Calculated properties

| Compound | Symmetry | Method | Remark | Result |
|---|---|---|---|---|
| Ga3AlP2As2 | Pmm2 | r2SCAN+D3(BJ) | - | static dielectric constant 11.5 |
| Hf3N4 | R-3m, rhombohedral | DFT (PBEsol) | without LO-TO splitting | highest zone-center phonon 718 cm-1 |